DFT results

| Compound | Symmetry | Case | Theory | Tensile surface stress averaged over directions [N/m] |
|---|---|---|---|---|
| YIrGe2 | Immm | (100) surface, ending in YIrGe2 over YIrGe2 | r2SCAN | 1.7 |
| ScHf4N5 | R-3m | (10-110) surface, ending in ScHf4N5 over ScHf4N5 | r2SCAN | 4.1 |
| (001) Zn$_{4}$BeS$_{5}$ surface | I$\bar{4}$m2 | outermost layer a half layer of Be, subsurface S | r2SCAN | -1.2 |
| (010) Pb$_{3}$ZrTi$_{2}$O$_{9}$ surface | Pmm2 | outermost layer a half layer of PbO, subsurface TiO$_{2}$, PbO and ZrO$_{2}$ | r2SCAN | 1.4 |
| (100) WFe$_{4}$Pt surface | F$\bar{4}$3m | outermost layer a half layer of Pt, subsurface 2 Fe | r2SCAN | 1.7 |
| (111) YTaN$_{2}$ surface | Pnma | outermost layer N, subsurface Y, Ta, N, YTa and 4 N | r2SCAN | 1.5 |
| Rh2P | Fm-3m | (100) surface, ending in half a plane of P over 2 Rh | r2SCAN | 0.4 |
| (001) TiSi2-type RuAl$_{2}$ surface | - | outermost layer RuAl$_{2}$, subsurface RuAl$_{2}$ | r2SCAN | 4.1 |